DFT results

| Crystal | Symmetry | Method | Result |
|---|---|---|---|
| Zr2PtS4Se2 | P3m1, trigonal | HSE06+D3(BJ) | cell volume (9 atoms) 187.7 Å³; volume per atom 20.85 Å³ |
| NiCr2ZrO6 (nickel chromium zirconium oxide) | R3, rhombohedral | r²SCAN+U | cell volume (hexagonal axes, 30 atoms) 316.5 Å³ |
| SnHf3O8 (tin hafnium oxide) | Immm, orthorhombic | DFT (PBEsol) | cell volume (24 atoms) 296.0 Å³ |
| Hf9Mo3CrCo | P63/mmc | DFT (PBE) | cell volume 537.3 Å³; number of formula units Z 2 |